r2SCAN+rVV10 predicts that double perovskite cesium sodium bismuth chloride has a lowest optic-mode frequency ω_opt,min of -18 cm⁻¹ and a frequency of the highest phonon mode of 287 cm⁻¹.
r2SCAN+rVV10 predicts that cesium rubidium bismuth chloride (Cs2RbBiCl6) (#148) has a lowest optic-mode frequency ω_opt,min of 30 cm⁻¹ and a frequency of the highest phonon mode of 266 cm⁻¹.